compound; symmetry; functional; cell volume (hexagonal axes, Z = 3) [Å³]
YIn₂AlO₆; R3; SCAN; 359.2